DFT results

Crystal, Symmetry, System, Theory, Result
CaNi₂As₂, "I4/mmm, no. 139", "(101) surface, half a plane of Ca termination above Ni", r2SCAN meta-GGA, surface formation energy 1.01 J m-2
VCo₈, "I4/mmm, no. 139", -, r2SCAN meta-GGA, bulk resistivity times mean free path along the axis where the product is largest 10.5 ×10⁻¹⁶ Ω m²; spin polarisation of the current -22 %